Simulation summary

CeSbSe (space group P4/nmm, tetragonal)
functional: r²SCAN
volume of the conventional unit cell (6 atoms): 164.7 Å³

L12 NbRu3 (space group Pm-3m, cubic)
functional: SCAN
unit-cell volume: 57.48 Å³
number of formula units Z: 1

FeB-type TiSi (space group Pnma)
functional: BLYP
unit-cell volume (Z = 4): 125.4 Å³

La3MnInS7 (space group P63, hexagonal)
functional: r²SCAN
cell volume V: 574.6 Å³
number of formula units Z: 2

YTaCo4B4 (space group P4/mmm)
functional: r²SCAN
unit cell volume (Z = 1): 105.5 Å³
volume per atom: 10.55 Å³

BaZnOSe (space group Pm, monoclinic)
functional: PBE
volume of the conventional unit cell: 370.5 Å³
number of atoms in the cell: 16
volume per atom: 23.16 Å³

Th2S3-type Ti2O3
functional: r²SCAN
unit-cell volume: 180.0 Å³
number of formula units Z: 4

Gd4Fe3ReSi4 (space group I-42m, tetragonal)
functional: PBEsol
conventional cell volume: 432.3 Å³
number of atoms in the cell: 24

HfZrBi (space group I4/mmm, tetragonal)
functional: AM05
unit-cell volume: 275.4 Å³
number of atoms in the cell: 12

Ti2V7Fe (space group P4/mmm, tetragonal)
functional: r²SCAN
unit cell volume (10 atoms): 138.3 Å³

RbAgCl2 (space group P-3m1, trigonal)
functional: PBEsol
volume of the conventional unit cell (4 atoms): 104.9 Å³

RbTaTeO6 (space group Imma, orthorhombic)
functional: HSE06
unit cell volume: 541.4 Å³
number of atoms in the cell: 36
volume per atom: 15.04 Å³